First-principles data

compound & theory & remark & result \\
\hline
(TiO2)0.347(Nb2O5)0.156(ZrO2)0.277(SiO2)0.22 glass & r2SCAN+rVV10 & a learned potential made the glass; this method failed its lab check; its conductivities tend to be low & Allen-Feldman thermal conductivity (600 K) 1.08 W/(m K) \\
amorphous C86H14 at 2.165 g/cm³ & r2SCAN+rVV10 & a learned potential made the glass; this method failed its lab check; its conductivities tend to be low & Allen-Feldman thermal conductivity (100 K) 0.419 W/(m K); Allen-Feldman thermal conductivity (150 K) 0.732 W/(m K); Allen-Feldman thermal conductivity (200 K) 1.04 W/(m K); Allen-Feldman thermal conductivity (250 K) 1.32 W/(m K); Allen-Feldman thermal conductivity (400 K) 1.94 W/(m K); Allen-Feldman thermal conductivity (500 K) 2.20 W/(m K) \\
Hf0.91Sc0.09O1.212N0.495 glass & r2SCAN+rVV10 & a learned potential made the glass; this method failed its lab check; its conductivities tend to be low & Allen-Feldman thermal conductivity (600 K) 0.980 W/(m K) \\
amorphous Si92Zr8 oxide & r2SCAN+rVV10 & a learned potential made the glass; this method failed its lab check; its conductivities tend to be low & Allen-Feldman thermal conductivity (600 K) 1.06 W/(m K) \\
P10Te90 glass (at.%) & r2SCAN+rVV10 & a learned potential made the glass; this method failed its lab check; its conductivities tend to be low & Allen-Feldman thermal conductivity (600 K) 0.150 W/(m K) \\
(Al2O3)0.504(SiO2)0.241(BaO)0.18(SrO)0.075 glass & r2SCAN+rVV10 & a learned potential made the glass; this method failed its lab check; its conductivities tend to be low & Allen-Feldman thermal conductivity (600 K) 1.14 W/(m K) \\
(Ta2O5)0.37(GeO2)0.356(TiO2)0.274 glass & r2SCAN+rVV10 & a learned potential made the glass; this method failed its lab check; its conductivities tend to be low & Allen-Feldman thermal conductivity (100 K) 0.364 W/(m K); Allen-Feldman thermal conductivity (150 K) 0.491 W/(m K); Allen-Feldman thermal conductivity (200 K) 0.582 W/(m K); Allen-Feldman thermal conductivity (250 K) 0.650 W/(m K); Allen-Feldman thermal conductivity (400 K) 0.770 W/(m K); Allen-Feldman thermal conductivity (500 K) 0.811 W/(m K) \\
Si0.81La0.19O1.482N0.282 glass & r2SCAN+rVV10 & a learned potential made the glass; this method failed its lab check; its conductivities tend to be low & Allen-Feldman thermal conductivity (100 K) 0.366 W/(m K); Allen-Feldman thermal conductivity (150 K) 0.514 W/(m K); Allen-Feldman thermal conductivity (200 K) 0.622 W/(m K); Allen-Feldman thermal conductivity (250 K) 0.702 W/(m K); Allen-Feldman thermal conductivity (400 K) 0.846 W/(m K); Allen-Feldman thermal conductivity (500 K) 0.899 W/(m K) \\
amorphous Zr59Si41 oxide & r2SCAN+rVV10 & a learned potential made the glass; this method failed its lab check; its conductivities tend to be low & Allen-Feldman thermal conductivity (600 K) 0.960 W/(m K) \\
(SiO2)0.571(CaO)0.37(La2O3)0.058 glass & r2SCAN+rVV10 & a learned potential made the glass; this method failed its lab check; its conductivities tend to be low & Allen-Feldman thermal conductivity (100 K) 0.432 W/(m K); Allen-Feldman thermal conductivity (150 K) 0.576 W/(m K); Allen-Feldman thermal conductivity (200 K) 0.668 W/(m K); Allen-Feldman thermal conductivity (250 K) 0.731 W/(m K); Allen-Feldman thermal conductivity (400 K) 0.837 W/(m K); Allen-Feldman thermal conductivity (500 K) 0.874 W/(m K) \\
Y0.39Hf0.31Zr0.3O1.119N0.457 glass & r2SCAN+rVV10 & a learned potential made the glass; this method failed its lab check; its conductivities tend to be low & Allen-Feldman thermal conductivity (100 K) 0.445 W/(m K); Allen-Feldman thermal conductivity (150 K) 0.611 W/(m K); Allen-Feldman thermal conductivity (200 K) 0.729 W/(m K); Allen-Feldman thermal conductivity (250 K) 0.812 W/(m K); Allen-Feldman thermal conductivity (400 K) 0.939 W/(m K); Allen-Feldman thermal conductivity (500 K) 0.977 W/(m K) \\
La0.73Hf0.27O1.492N0.095 glass & r2SCAN+rVV10 & a learned potential made the glass; this method failed its lab check; its conductivities tend to be low & Allen-Feldman thermal conductivity (600 K) 0.824 W/(m K) \\